Calculated properties

HSE06+D3(BJ) run on monoclinic Ti3S4Te2 in C2/m, No. 12 finished: unit cell volume (18 atoms) = 377.7 Å³
GGA-PBEsol run on monoclinic Pd3NiGe2Si2 in Pm, No. 6 finished: unit cell volume = 116.4 Å³, number of formula units Z = 1
r²SCAN run on cubic HfRh2Zn in Fm-3m, No. 225 finished: unit cell volume (16 atoms) = 241.5 Å³
rev-vdW-DF2 run on monoclinic Nb3MoSe8 in Pm, No. 6 finished: unit cell volume (12 atoms) = 256.1 Å³
GGA-PBE run on trigonal GeSi2 in P3m1, No. 156 finished: unit cell volume (12 atoms) = 258.0 Å³
r²SCAN run on cubic MgZrAuAg in F-43m, No. 216 finished: unit cell volume (16 atoms) = 300.1 Å³, volume per atom = 18.75 Å³
PET-OMat-S (machine-learned potential) run on MoC in P63/mmc finished: unit cell volume = 41.98 Å³, number of atoms in the cell = 4, volume per atom = 10.50 Å³
r²SCAN run on tetragonal In2CS in P-4m2, No. 115 finished: unit cell volume = 83.03 Å³, number of formula units Z = 1